DFT results

ordered Mg0.5Zn0.5AlSbTe in P21, No. 4, gap: HSE06, wavelength: 633, thickness: 500 / r2SCAN with independent particles and HSE06's gap / spread in the absorption edge across light polarizations 0.10 eV / abs. coeff. (633 nm) 0.00 per μm / photovoltaic efficiency limit for an absorber thickness of 500 nm 14.2 % / ε∞ (IPA) 8.00